Computed values

Formula, Space group, Case, Theory, Result
Zn5S2SeTe2, R3m, "(11-20) surface, 4.0 Å film", PBEsol, specific surface energy 0.25 J/m²
HfRhNiSn, F-43m, "(110) surface, 6.7 Å film", PBEsol, theoretical band gap 0.00 eV
fluorite CaF2, -, "substitutional chlorine impurity at the fluorine site, in the growth that favours it most", r2SCAN with HSE06 band edges, ΔEf(q = +1) with the Fermi energy at the VBM -0.08 eV
(GdxLa1−x)2Sn2O7 (x = 0.375), No. 227, substitutionally disordered alloy, r2SCAN, mass density 7.08 g/cm3; departure of the cell volume from Vegard's law (positive if larger) 0.0 %
Al2AuBa, No. 63, -, r2SCAN, plasma frequency 4.1 eV; rms electron speed at EF 0.62 ×10⁶ m/s; Fermi-level density of states g(EF) summed over spin 0.42 per eV per atom; electron-phonon coupling strength 0.40; transport EPC parameter 0.39; λtr-weighted median phonon energy 17 meV
PtPdSb2, No. 164, -, r2SCAN, formation energy from the elements -0.45 eV per atom
rhombohedral Pt2Te3(0001)/fcc Co(110), -, -, r2SCAN+rVV10, work of separation 1.69 J/m²; shortest interfacial contact distance 2.54 angstrom; work function of Pt2Te3 minus that of Co 0.0922 eV
BeAg2SiS4, No. 82, "substitutional aluminum impurity at the silicon site, in the growth that favours it most", r2SCAN with HSE06 band edges, ΔEf(q = +1) with the Fermi energy at the VBM 1.45 eV; ΔEf(q = 0) with the Fermi energy at the VBM 1.33 eV; ΔEf(q = -1) with the Fermi energy at the VBM 1.54 eV
PtBaP, No. 198, -, r2SCAN, average volume of barium atoms by Bader partitioning 25.5 Å^3; average volume of platinum atoms by Bader partitioning 25.4 Å^3; average volume of phosphorus atoms by Bader partitioning 20.0 Å^3
MgCa2Sr, No. 99, -, r2SCAN, electronic DOS at the Fermi energy 1.05 per eV per atom
Ta7GdO19, No. 188, -, r2SCAN, effective density of states in the valence band at 300 K 8.4e+20 per cm³; energy separation to the next valence band of the same spin 0.00 eV; absolute energy difference between the majority- and minority-spin VBMs 0.00 eV
Pt4Ni3, R3, spins ferromagnetic, HSE06, theoretical band gap 0.00 eV